Computed values

PdCuP2O7 (C2/c) | r2SCAN | mean atomic volume: 12.2 A^3/atom